Simulation summary

[r²SCAN+rVV10] Li2TcI6 in R-3: Tc 4d PDOS per atom integrated over occupied states = 5.7, barycentre of the filled part of the Tc 4d band referenced to the valence band edge Ev = -2.84 eV, I 5p PDOS per atom integrated over occupied states = 5.3, barycentre of the filled part of the I 5p band referenced to the valence band edge Ev = -1.79 eV
[r²SCAN] monoclinic MgAg8Sn2 in C2/m: Ag 4d PDOS per atom integrated over occupied states = 9.9, normalized first moment of the occupied Ag 4d projected density of states about EF = -5.12 eV, Sn 5s PDOS per atom integrated over occupied states = 1.7, normalized first moment of the occupied Sn 5s projected density of states about EF = -7.30 eV, Sn 5p PDOS per atom integrated over occupied states = 3.1, normalized first moment of the occupied Sn 5p projected density of states about EF = -3.45 eV
[r²SCAN+rVV10] triclinic C12H14O4S3 in P-1: C 2p PDOS per atom integrated over occupied states = 3.0, barycentre of the filled part of the C 2p band referenced to the valence band edge Ev = -4.69 eV, H 1s PDOS per atom integrated over occupied states = 0.7, barycentre of the filled part of the H 1s band referenced to the valence band edge Ev = -5.27 eV, O 2p PDOS per atom integrated over occupied states = 4.8, barycentre of the filled part of the O 2p band referenced to the valence band edge Ev = -3.44 eV
[r²SCAN] monoclinic Cu2Ga2SeS3 in C2: Cu 3d PDOS per atom integrated over occupied states = 9.8, barycentre of the filled part of the Cu 3d band referenced to the valence band edge Ev = -1.84 eV, Ga 4s PDOS per atom integrated over occupied states = 1.0, barycentre of the filled part of the Ga 4s band referenced to the valence band edge Ev = -8.45 eV, Ga 4p PDOS per atom integrated over occupied states = 1.7, Se 4p PDOS per atom integrated over occupied states = 4.6
[r²SCAN] tetragonal RbPb2Ta3O10 in P4/mmm: Rb 4p PDOS per atom integrated over occupied states = 6.0, barycentre of the filled part of the Rb 4p band referenced to the valence band edge Ev = -9.28 eV, Pb 6s PDOS per atom integrated over occupied states = 1.9, barycentre of the filled part of the Pb 6s band referenced to the valence band edge Ev = -5.50 eV, Pb 6p PDOS per atom integrated over occupied states = 0.8, barycentre of the filled part of the Pb 6p band referenced to the valence band edge Ev = -3.47 eV
[r²SCAN+rVV10] monoclinic C2H6N8O3Pb in P21/c: O 2p PDOS per atom integrated over occupied states = 5.0, barycentre of the filled part of the O 2p band referenced to the valence band edge Ev = -3.62 eV, N 2p PDOS per atom integrated over occupied states = 3.3, barycentre of the filled part of the N 2p band referenced to the valence band edge Ev = -3.89 eV, H 1s PDOS per atom integrated over occupied states = 0.4, barycentre of the filled part of the H 1s band referenced to the valence band edge Ev = -6.65 eV
[r²SCAN] orthorhombic Cr3Ni5 in Cmmm: Cr 3d PDOS per atom integrated over occupied states = 5.1, normalized first moment of the occupied Cr 3d projected density of states about EF = -2.05 eV, Ni 3d PDOS per atom integrated over occupied states = 8.8, normalized first moment of the occupied Ni 3d projected density of states about EF = -2.17 eV
[r²SCAN] monoclinic TlSrF5 in C2/c: Tl 6s PDOS per atom integrated over occupied states = 0.6, barycentre of the filled part of the Tl 6s band referenced to the valence band edge Ev = -4.54 eV, Tl 6p PDOS per atom integrated over occupied states = 0.5, barycentre of the filled part of the Tl 6p band referenced to the valence band edge Ev = -2.27 eV, F 2p PDOS per atom integrated over occupied states = 5.7, barycentre of the filled part of the F 2p band referenced to the valence band edge Ev = -1.32 eV
[r²SCAN] tetragonal Ti5NiZn4 in P4/mmm: Ti 3d PDOS per atom integrated over occupied states = 3.1, normalized first moment of the occupied Ti 3d projected density of states about EF = -1.56 eV, Ni 3d PDOS per atom integrated over occupied states = 8.8, normalized first moment of the occupied Ni 3d projected density of states about EF = -2.51 eV, Zn 3d PDOS per atom integrated over occupied states = 9.9, normalized first moment of the occupied Zn 3d projected density of states about EF = -7.25 eV
[r²SCAN] monoclinic lithium stannate: Sn 5s PDOS per atom integrated over occupied states = 0.7, barycentre of the filled part of the Sn 5s band referenced to the valence band edge Ev = -5.63 eV, Sn 5p PDOS per atom integrated over occupied states = 0.9, barycentre of the filled part of the Sn 5p band referenced to the valence band edge Ev = -3.22 eV, O 2p PDOS per atom integrated over occupied states = 5.2, barycentre of the filled part of the O 2p band referenced to the valence band edge Ev = -1.60 eV
[r²SCAN+U] triclinic Sr16V8O31 in P1: V 3d PDOS per atom integrated over occupied states = 3.0, barycentre of the filled part of the V 3d band referenced to the valence band edge Ev = -3.77 eV, O 2p PDOS per atom integrated over occupied states = 5.2, barycentre of the filled part of the O 2p band referenced to the valence band edge Ev = -3.78 eV
[r²SCAN+rVV10] orthorhombic AgHgSI in P212121: I 5p PDOS per atom integrated over occupied states = 5.6, barycentre of the filled part of the I 5p band referenced to the valence band edge Ev = -1.76 eV
[r²SCAN+U] monoclinic CrV3O9 in C2/c: Cr 3d PDOS per atom integrated over occupied states = 4.0, barycentre of the filled part of the Cr 3d band referenced to the valence band edge Ev = -2.19 eV, V 3d PDOS per atom integrated over occupied states = 2.9, barycentre of the filled part of the V 3d band referenced to the valence band edge Ev = -4.06 eV, O 2p PDOS per atom integrated over occupied states = 4.8, barycentre of the filled part of the O 2p band referenced to the valence band edge Ev = -3.08 eV
[r²SCAN] hexagonal ScPd2Al in P63/mmc: Sc 3d PDOS per atom integrated over occupied states = 1.7, normalized first moment of the occupied Sc 3d projected density of states about EF = -2.23 eV, Pd 4d PDOS per atom integrated over occupied states = 9.3, normalized first moment of the occupied Pd 4d projected density of states about EF = -3.64 eV, Al 3p PDOS per atom integrated over occupied states = 2.2, normalized first moment of the occupied Al 3p projected density of states about EF = -3.11 eV
[r²SCAN] orthorhombic MnFeAlB2 in Amm2: Mn 3d PDOS per atom integrated over occupied states = 6.0, normalized first moment of the occupied Mn 3d projected density of states about EF = -2.44 eV, Fe 3d PDOS per atom integrated over occupied states = 6.9, normalized first moment of the occupied Fe 3d projected density of states about EF = -2.77 eV, Al 3p PDOS per atom integrated over occupied states = 2.2, normalized first moment of the occupied Al 3p projected density of states about EF = -4.72 eV
[r²SCAN] CsAgP2O6 in P21/c: O 2p PDOS per atom integrated over occupied states = 5.0, barycentre of the filled part of the O 2p band referenced to the valence band edge Ev = -4.01 eV
[r²SCAN+rVV10] K2Y2ZrS6 in C2/m: K 3p PDOS per atom integrated over occupied states = 6.0, barycentre of the filled part of the K 3p band referenced to the valence band edge Ev = -12.83 eV, Y 4d PDOS per atom integrated over occupied states = 1.8, Zr 4d PDOS per atom integrated over occupied states = 2.5, S 3p PDOS per atom integrated over occupied states = 4.8, barycentre of the filled part of the S 3p band referenced to the valence band edge Ev = -1.66 eV
[r²SCAN] monoclinic Y3Pt4Ga2 in C2/m: Ga 4p PDOS per atom integrated over occupied states = 2.4, normalized first moment of the occupied Ga 4p projected density of states about EF = -3.39 eV
[r²SCAN] Na3HPo in Pm-3m: H 1s PDOS per atom integrated over occupied states = 1.6, barycentre of the filled part of the H 1s band referenced to the valence band edge Ev = -2.26 eV, Po 6p PDOS per atom integrated over occupied states = 5.3, barycentre of the filled part of the Po 6p band referenced to the valence band edge Ev = -0.96 eV
[r²SCAN] monoclinic Eu2Pd2In in C2/c: Eu 5d PDOS per atom integrated over occupied states = 1.5, normalized first moment of the occupied Eu 5d projected density of states about EF = -2.35 eV, Eu 4f PDOS per atom integrated over occupied states = 6.8, normalized first moment of the occupied Eu 4f projected density of states about EF = -0.36 eV, Pd 4d PDOS per atom integrated over occupied states = 9.3, normalized first moment of the occupied Pd 4d projected density of states about EF = -3.06 eV
[r²SCAN+rVV10] tetragonal AgSn2Bi in P4/mmm: Bi 6s PDOS per atom integrated over occupied states = 1.9, normalized first moment of the occupied Bi 6s projected density of states about EF = -10.91 eV, Bi 6p PDOS per atom integrated over occupied states = 3.0, normalized first moment of the occupied Bi 6p projected density of states about EF = -2.90 eV
[r²SCAN] monoclinic La3Zn4Ge2 in C2/m: Ge 4s PDOS per atom integrated over occupied states = 1.5, normalized first moment of the occupied Ge 4s projected density of states about EF = -8.35 eV, Ge 4p PDOS per atom integrated over occupied states = 3.5, normalized first moment of the occupied Ge 4p projected density of states about EF = -2.06 eV
[r²SCAN+rVV10] tetragonal K7O2I2Cl in I4/mmm: Cl 3p PDOS per atom integrated over occupied states = 5.7, barycentre of the filled part of the Cl 3p band referenced to the valence band edge Ev = -4.39 eV
[r²SCAN] orthorhombic CoNi14Pt in Amm2: Co 3d PDOS per atom integrated over occupied states = 7.7, normalized first moment of the occupied Co 3d projected density of states about EF = -2.95 eV, Ni 3d PDOS per atom integrated over occupied states = 8.8, normalized first moment of the occupied Ni 3d projected density of states about EF = -2.34 eV, Pt 5d PDOS per atom integrated over occupied states = 9.0, normalized first moment of the occupied Pt 5d projected density of states about EF = -4.52 eV
[r²SCAN] monoclinic Fe2Co in P21/m: Fe 3d PDOS per atom integrated over occupied states = 6.8, normalized first moment of the occupied Fe 3d projected density of states about EF = -2.62 eV, Co 3d PDOS per atom integrated over occupied states = 7.7, normalized first moment of the occupied Co 3d projected density of states about EF = -3.04 eV
[r²SCAN+rVV10] Cu2GeTe2 in C2/c: Cu 3d PDOS per atom integrated over occupied states = 9.7, normalized first moment of the occupied Cu 3d projected density of states about EF = -3.38 eV, Ge 4s PDOS per atom integrated over occupied states = 1.9, normalized first moment of the occupied Ge 4s projected density of states about EF = -7.95 eV, Ge 4p PDOS per atom integrated over occupied states = 2.3, Te 5s PDOS per atom integrated over occupied states = 1.8
[r²SCAN+rVV10] monoclinic (H3O)Al(H5O2)F5·2H2O in Pc: Al 3p PDOS per atom integrated over occupied states = 0.5, barycentre of the filled part of the Al 3p band referenced to the valence band edge Ev = -3.54 eV, O 2p PDOS per atom integrated over occupied states = 5.0, barycentre of the filled part of the O 2p band referenced to the valence band edge Ev = -3.17 eV, H 1s PDOS per atom integrated over occupied states = 0.4, barycentre of the filled part of the H 1s band referenced to the valence band edge Ev = -6.21 eV
[r²SCAN] tetragonal Sr2BeSi2O7 in P-421m: Si 3p PDOS per atom integrated over occupied states = 0.9, barycentre of the filled part of the Si 3p band referenced to the valence band edge Ev = -3.74 eV, O 2p PDOS per atom integrated over occupied states = 5.2, barycentre of the filled part of the O 2p band referenced to the valence band edge Ev = -2.13 eV
[r²SCAN] orthorhombic CeTh3N4 in Cmmm: Ce 5d PDOS per atom integrated over occupied states = 1.7, normalized first moment of the occupied Ce 5d projected density of states about EF = -2.69 eV, Ce 4f PDOS per atom integrated over occupied states = 1.1, normalized first moment of the occupied Ce 4f projected density of states about EF = -0.67 eV, Th 6d PDOS per atom integrated over occupied states = 1.9, normalized first moment of the occupied Th 6d projected density of states about EF = -2.99 eV
[r²SCAN] monoclinic Pu2C2Br in C2/c: Br 4p PDOS per atom integrated over occupied states = 5.1, normalized first moment of the occupied Br 4p projected density of states about EF = -5.67 eV
[r²SCAN] monoclinic Ca2Pd3Ga2 in C2/m: Pd 4d PDOS per atom integrated over occupied states = 9.4, normalized first moment of the occupied Pd 4d projected density of states about EF = -3.07 eV, Ga 4s PDOS per atom integrated over occupied states = 1.4, normalized first moment of the occupied Ga 4s projected density of states about EF = -6.34 eV, Ga 4p PDOS per atom integrated over occupied states = 2.4, normalized first moment of the occupied Ga 4p projected density of states about EF = -2.62 eV
[r²SCAN] monoclinic Zr2TiNi3PdAs4 in Pm: Zr 4d PDOS per atom integrated over occupied states = 3.2, normalized first moment of the occupied Zr 4d projected density of states about EF = -3.09 eV, Ti 3d PDOS per atom integrated over occupied states = 2.9, normalized first moment of the occupied Ti 3d projected density of states about EF = -2.23 eV, Ni 3d PDOS per atom integrated over occupied states = 8.9, normalized first moment of the occupied Ni 3d projected density of states about EF = -2.27 eV